Computed values

At the r²SCAN+U level, monoclinic ZnCrO$_{3}$ (C2/c) shows an electron effective mass m$_{n}$* (density of states) of 5.6 m0, a conduction-band effective DOS at 300 K of 3.3e+20 cm⁻³, an E(next same-spin CB) − E(lowest CB) of 0.04 eV, an energy of the opposite-spin conduction band minimum above the CBM of 1.83 eV, a m$_{h}$* of 2.8 m0 and a density-of-states mass m$_{d}$* for holes of 2.6 m0. At the r²SCAN+rVV10 level, cubic RbTaBr$_{6}$ (F$\bar{4}$3m) shows an electron effective mass m$_{n}$* (density of states) of 5.6 m0, a conduction-band effective DOS at 300 K of 3.4e+20 cm⁻³, an energy separation between the two lowest conduction bands of 0.00 eV, a m$_{h}$* of 1.6 m0, a density-of-states mass m$_{d}$* for holes of 6.7 m0 and an effective density of states for holes at T = 300 K of 4.4e+20 cm⁻³. According to DFT (r2SCAN), NaTl2TmF6 (C2/m, No. 12) has an electron effective mass m$_{n}$* (density of states) of 0.55 m0, a conduction-band effective DOS at 300 K of 1e+19 cm⁻³ and an energy separation between the two lowest conduction bands of 1.21 eV. At the r²SCAN+rVV10 level, ErYCBr2 (P3m1) shows an electron effective mass m$_{n}$* (density of states) of 1.6 m0, a conduction-band effective DOS at 300 K of 5e+19 cm⁻³, an energy separation between the two lowest conduction bands of 3.34 eV, a m$_{h}$* of 2.0 m0, a density-of-states mass m$_{d}$* for holes of 4.9 m0 and an effective density of states for holes at T = 300 K of 2.7e+20 cm⁻³. According to DFT (r2SCAN), cubic HfOSe (P2$_{1}$3) has an electron effective mass m$_{n}$* (density of states) of 3.8 m0, a conduction-band effective DOS at 300 K of 1.9e+20 cm⁻³, an energy separation between the two lowest conduction bands of 0.00 eV, a m$_{h}$* of 1.1 m0, a density-of-states mass m$_{d}$* for holes of 2.1 m0 and an effective density of states for holes at T = 300 K of 7.9e+19 cm⁻³. At the DFT (r2SCAN) level, rhombohedral Mg$_{9}$Ge$_{5}$ (R$\bar{3}$) shows an electron effective mass m$_{n}$* (density of states) of 0.49 m0, a conduction-band effective DOS at 300 K of 8.6e+18 cm⁻³, an energy separation between the two lowest conduction bands of 0.11 eV, a m$_{h}$* of 0.23 m0, a density-of-states mass m$_{d}$* for holes of 0.44 m0 and an effective density of states for holes at T = 300 K of 7.3e+18 cm⁻³. According to r²SCAN+rVV10, C14H13N3O6 (P21) has an electron effective mass m$_{n}$* (density of states) of 11 m0, a conduction-band effective DOS at 300 K of 8.6e+20 cm⁻³, an energy separation between the two lowest conduction bands of 0.00 eV, a m$_{h}$* of 11 m0, a density-of-states mass m$_{d}$* for holes of 8.2 m0 and an effective density of states for holes at T = 300 K of 5.9e+20 cm⁻³. At the DFT (r2SCAN) level, NaCaAlF6·H2O (P21/c) shows an electron effective mass m$_{n}$* (density of states) of 0.55 m0, a conduction-band effective DOS at 300 K of 1e+19 cm⁻³, an energy separation between the two lowest conduction bands of 0.39 eV, a m$_{h}$* of 21 m0, a density-of-states mass m$_{d}$* for holes of 14 m0 and an effective density of states for holes at T = 300 K of 1.3e+21 cm⁻³. At the r²SCAN+U level, FeSO4·2H2O (Pccn) shows an electron effective mass m$_{n}$* (density of states) of 23 m0, a conduction-band effective DOS at 300 K of 2.7e+21 cm⁻³, an E(next same-spin CB) − E(lowest CB) of 0.00 eV, a density-of-states mass m$_{d}$* for holes of 34 m0, an effective density of states for holes at T = 300 K of 5e+21 cm⁻³ and a spacing between the uppermost valence band and the next one of like spin of 0.00 eV. According to r²SCAN+U+rVV10, rhombohedral TlYCo$_{2}$Cl$_{8}$ (R$\bar{3}$) has an electron effective mass m$_{n}$* (density of states) of 29 m0, a conduction-band effective DOS at 300 K of 4e+21 cm⁻³, an E(next same-spin CB) − E(lowest CB) of 0.17 eV, a m$_{h}$* of 7.9 m0, a density-of-states mass m$_{d}$* for holes of 12 m0 and an effective density of states for holes at T = 300 K of 1e+21 cm⁻³. At the r²SCAN+U+rVV10 level, monoclinic Rb$_{2}$VI$_{5}$ (Cm) shows an electron effective mass m$_{n}$* (density of states) of 14 m0, a conduction-band effective DOS at 300 K of 1.3e+21 cm⁻³, an E(next same-spin CB) − E(lowest CB) of 0.25 eV, a m$_{h}$* of 1.2 m0, a density-of-states mass m$_{d}$* for holes of 2.0 m0 and an effective density of states for holes at T = 300 K of 7.1e+19 cm⁻³. At the r²SCAN+rVV10 level, Rb2AsCl3F2 (P-1) shows an electron effective mass m$_{n}$* (density of states) of 1.8 m0, a conduction-band effective DOS at 300 K of 6.2e+19 cm⁻³, an energy separation between the two lowest conduction bands of 0.26 eV, a m$_{h}$* of 4.2 m0, a density-of-states mass m$_{d}$* for holes of 6.7 m0 and an effective density of states for holes at T = 300 K of 4.4e+20 cm⁻³. At the DFT (r2SCAN) level, Sr2HoCu2GaO7 (#46) shows an electron effective mass m$_{n}$* (density of states) of 2.1 m0, a conduction-band effective DOS at 300 K of 7.7e+19 cm⁻³, an E(next same-spin CB) − E(lowest CB) of 0.00 eV, a m$_{h}$* of 0.58 m0, a density-of-states mass m$_{d}$* for holes of 2.3 m0 and an effective density of states for holes at T = 300 K of 8.7e+19 cm⁻³. At the r²SCAN+rVV10 level, orthorhombic C$_{17}$H$_{14}$O$_{3}$ (Cmc2$_{1}$) shows an electron effective mass m$_{n}$* (density of states) of 4.1 m0, a conduction-band effective DOS at 300 K of 2.1e+20 cm⁻³, an energy separation between the two lowest conduction bands of 0.11 eV, a m$_{h}$* of 19 m0, a density-of-states mass m$_{d}$* for holes of 12 m0 and an effective density of states for holes at T = 300 K of 1e+21 cm⁻³. At the r²SCAN+rVV10 level, triclinic C$_{13}$H$_{12}$N$_{2}$O$_{5}$ (P$\bar{1}$) shows an electron effective mass m$_{n}$* (density of states) of 8.4 m0, a conduction-band effective DOS at 300 K of 6.1e+20 cm⁻³, an energy separation between the two lowest conduction bands of 0.14 eV, a m$_{h}$* of 13 m0, a density-of-states mass m$_{d}$* for holes of 8.0 m0 and an effective density of states for holes at T = 300 K of 5.7e+20 cm⁻³. At the r²SCAN+rVV10 level, orthorhombic Na$_{8}$As$_{2}$Te (Immm) shows an electron effective mass m$_{n}$* (density of states) of 0.13 m0, a conduction-band effective DOS at 300 K of 1.2e+18 cm⁻³, an energy separation between the two lowest conduction bands of 1.55 eV, a m$_{h}$* of 0.81 m0, a density-of-states mass m$_{d}$* for holes of 1.6 m0 and an effective density of states for holes at T = 300 K of 5.2e+19 cm⁻³. At the DFT (r2SCAN) level, trigonal RbTiIO$_{6}$ (P312) shows an electron effective mass m$_{n}$* (density of states) of 1.3 m0, a conduction-band effective DOS at 300 K of 3.8e+19 cm⁻³, an energy separation between the two lowest conduction bands of 1.51 eV, a m$_{h}$* of 8.9 m0, a density-of-states mass m$_{d}$* for holes of 20 m0 and an effective density of states for holes at T = 300 K of 2.2e+21 cm⁻³. According to DFT (r2SCAN), triclinic LiAuF$_{5}$ (P$\bar{1}$) has an electron effective mass m$_{n}$* (density of states) of 22 m0, a conduction-band effective DOS at 300 K of 2.7e+21 cm⁻³, an energy separation between the two lowest conduction bands of 0.00 eV, a m$_{h}$* of 11 m0, a density-of-states mass m$_{d}$* for holes of 16 m0 and an effective density of states for holes at T = 300 K of 1.5e+21 cm⁻³. According to r²SCAN+rVV10, Fr2Pb2O3 (I213) has an electron effective mass m$_{n}$* (density of states) of 1.2 m0, a conduction-band effective DOS at 300 K of 3.3e+19 cm⁻³, an energy separation between the two lowest conduction bands of 0.00 eV, a m$_{h}$* of 0.47 m0, a density-of-states mass m$_{d}$* for holes of 0.44 m0 and an effective density of states for holes at T = 300 K of 7.3e+18 cm⁻³. At the r²SCAN+U level, tetragonal NaFeInF$_{6}$ (P4$_{2}$nm) shows an electron effective mass m$_{n}$* (density of states) of 0.57 m0, a conduction-band effective DOS at 300 K of 1.1e+19 cm⁻³, an E(next same-spin CB) − E(lowest CB) of 1.17 eV, a density-of-states mass m$_{d}$* for holes of 32 m0, an effective density of states for holes at T = 300 K of 4.5e+21 cm⁻³ and a spacing between the uppermost valence band and the next one of like spin of 0.00 eV. At the r²SCAN+rVV10 level, Na3Er3ThTe8 (R-3m) shows an electron effective mass m$_{n}$* (density of states) of 1.4 m0, a conduction-band effective DOS at 300 K of 4.1e+19 cm⁻³, an energy separation between the two lowest conduction bands of 0.00 eV, a m$_{h}$* of 0.64 m0, a density-of-states mass m$_{d}$* for holes of 1.4 m0 and an effective density of states for holes at T = 300 K of 4e+19 cm⁻³. According to DFT (r2SCAN), BaB2O3(OH)2 (P2/c) has an electron effective mass m$_{n}$* (density of states) of 0.55 m0, a conduction-band effective DOS at 300 K of 1e+19 cm⁻³, an energy separation between the two lowest conduction bands of 0.60 eV, a m$_{h}$* of 2.2 m0, a density-of-states mass m$_{d}$* for holes of 4.6 m0 and an effective density of states for holes at T = 300 K of 2.5e+20 cm⁻³. At the DFT (r2SCAN) level, Ca2YRuO6 (P21/c) shows an electron effective mass m$_{n}$* (density of states) of 2.2 m0, a conduction-band effective DOS at 300 K of 8.5e+19 cm⁻³, an E(next same-spin CB) − E(lowest CB) of 0.24 eV, a m$_{h}$* of 4.1 m0, a density-of-states mass m$_{d}$* for holes of 4.0 m0 and an effective density of states for holes at T = 300 K of 2e+20 cm⁻³. According to r²SCAN+rVV10, Cs2Cu2USe4 (C2/m, No. 12) has an electron effective mass m$_{n}$* (density of states) of 7.4 m0, a conduction-band effective DOS at 300 K of 5.1e+20 cm⁻³, an E(next same-spin CB) − E(lowest CB) of 0.23 eV, a m$_{h}$* of 1.8 m0, a density-of-states mass m$_{d}$* for holes of 4.3 m0 and an effective density of states for holes at T = 300 K of 2.2e+20 cm⁻³. At the r²SCAN+rVV10 level, monoclinic Sb$_{4}$Se$_{3}$S$_{3}$ (P2$_{1}$/m) shows an electron effective mass m$_{n}$* (density of states) of 1.0 m0, a conduction-band effective DOS at 300 K of 2.6e+19 cm⁻³, an energy separation between the two lowest conduction bands of 0.11 eV, a m$_{h}$* of 1.2 m0, a density-of-states mass m$_{d}$* for holes of 1.8 m0 and an effective density of states for holes at T = 300 K of 6.2e+19 cm⁻³. At the r²SCAN+U level, orthorhombic NaMnVO$_{4}$ (Cmcm) shows an electron effective mass m$_{n}$* (density of states) of 11 m0, a conduction-band effective DOS at 300 K of 9.6e+20 cm⁻³, an E(next same-spin CB) − E(lowest CB) of 0.00 eV, a m$_{h}$* of 26 m0, a density-of-states mass m$_{d}$* for holes of 32 m0 and an effective density of states for holes at T = 300 K of 4.6e+21 cm⁻³. According to r²SCAN+rVV10, monoclinic Na$_{3}$Er$_{2}$BiTe$_{6}$ (C2/m) has an electron effective mass m$_{n}$* (density of states) of 1.3 m0, a conduction-band effective DOS at 300 K of 3.9e+19 cm⁻³, an energy separation between the two lowest conduction bands of 0.07 eV, a m$_{h}$* of 1.3 m0, a density-of-states mass m$_{d}$* for holes of 2.2 m0 and an effective density of states for holes at T = 300 K of 8e+19 cm⁻³. At the r²SCAN+rVV10 level, Ba2Cd2O2SeS (P3m1) shows an electron effective mass m$_{n}$* (density of states) of 0.27 m0, a conduction-band effective DOS at 300 K of 3.6e+18 cm⁻³, an energy separation between the two lowest conduction bands of 0.56 eV, a m$_{h}$* of 1.1 m0, a density-of-states mass m$_{d}$* for holes of 2.4 m0 and an effective density of states for holes at T = 300 K of 9.5e+19 cm⁻³. According to DFT (r2SCAN), monoclinic rubidium dihydrogen phosphate (P2$_{1}$/m) has an electron effective mass m$_{n}$* (density of states) of 0.50 m0, a conduction-band effective DOS at 300 K of 8.8e+18 cm⁻³, an energy separation between the two lowest conduction bands of 2.22 eV, a m$_{h}$* of 5.3 m0, a density-of-states mass m$_{d}$* for holes of 5.8 m0 and an effective density of states for holes at T = 300 K of 3.5e+20 cm⁻³. According to DFT (r2SCAN), rhombohedral MgCdO$_{2}$ (R$\bar{3}$m) has an electron effective mass m$_{n}$* (density of states) of 0.26 m0, a conduction-band effective DOS at 300 K of 3.3e+18 cm⁻³, an energy separation between the two lowest conduction bands of 4.69 eV, a m$_{h}$* of 1.3 m0, a density-of-states mass m$_{d}$* for holes of 11 m0 and an effective density of states for holes at T = 300 K of 8.7e+20 cm⁻³. According to DFT (r2SCAN), monoclinic LaTiTaO$_{6}$ (C2) has an electron effective mass m$_{n}$* (density of states) of 10 m0, a conduction-band effective DOS at 300 K of 8e+20 cm⁻³, an energy separation between the two lowest conduction bands of 0.00 eV, a m$_{h}$* of 3.9 m0, a density-of-states mass m$_{d}$* for holes of 5.1 m0 and an effective density of states for holes at T = 300 K of 2.9e+20 cm⁻³. At the r²SCAN+rVV10 level, the rubidium potassium thallium bromide RbK3Tl4Br8 (R-3m) shows an electron effective mass m$_{n}$* (density of states) of 0.45 m0, a conduction-band effective DOS at 300 K of 7.6e+18 cm⁻³, an energy separation between the two lowest conduction bands of 0.51 eV, a m$_{h}$* of 2.4 m0, a density-of-states mass m$_{d}$* for holes of 2.6 m0 and an effective density of states for holes at T = 300 K of 1e+20 cm⁻³.